compound, symmetry, functional, result
NiSmO3, No. 62, r2SCAN+U, mean Bader basin volume (Sm) 14.3 Å³; mean Bader basin volume (Ni) 7.3 Å³; mean Bader basin volume (O) 11.1 Å³
In2Rh3Mg, No. 164, r2SCAN, mean Bader basin volume (Mg) 5.3 Å³; mean Bader basin volume (Rh) 19.8 Å³; mean Bader basin volume (In) 15.3 Å³
RuMg2Ge2, No. 12, r2SCAN, mean Bader basin volume (Mg) 6.7 Å³; mean Bader basin volume (Ru) 24.0 Å³; mean Bader basin volume (Ge) 26.0 Å³
Co6MoNb, No. 25, r2SCAN, mean Bader basin volume (Nb) 12.7 Å³; mean Bader basin volume (Mo) 13.8 Å³; mean Bader basin volume (Co) 11.8 Å³
BaY2F8, I-42m, r2SCAN, mean Bader basin volume (Ba) 26.0 Å³; mean Bader basin volume (Y) 12.6 Å³; mean Bader basin volume (F) 17.7 Å³
Ce3NiSiS7, P63, r2SCAN, mean Bader basin volume (Ce) 19.8 Å³; mean Bader basin volume (Ni) 12.8 Å³; mean Bader basin volume (Si) 5.4 Å³; mean Bader basin volume (S) 26.0 Å³
AgTeO4, No. 29, r2SCAN, mean Bader basin volume (Ag) 15.0 Å³; mean Bader basin volume (Te) 8.7 Å³; mean Bader basin volume (O) 12.4 Å³
Mn6LaAs4, No. 187, r2SCAN, mean Bader basin volume (La) 20.9 Å³; mean Bader basin volume (Mn) 13.2 Å³; mean Bader basin volume (As) 23.1 Å³
Ga2Ce, No. 191, r2SCAN, mean Bader basin volume (Ce) 22.9 Å³; mean Bader basin volume (Ga) 22.5 Å³
Y3Rh8In, R3m, r2SCAN, mean Bader basin volume (Y) 14.3 Å³; mean Bader basin volume (Rh) 18.3 Å³; mean Bader basin volume (In) 18.2 Å³
Nb2CdRa3O9, No. 164, r2SCAN, mean Bader basin volume (Ra) 24.9 Å³; mean Bader basin volume (Cd) 13.5 Å³; mean Bader basin volume (Nb) 9.1 Å³; mean Bader basin volume (O) 13.3 Å³
PtRhNiV, No. 119, r2SCAN, mean Bader basin volume (V) 9.0 Å³; mean Bader basin volume (Ni) 10.8 Å³; mean Bader basin volume (Rh) 15.1 Å³; mean Bader basin volume (Pt) 17.5 Å³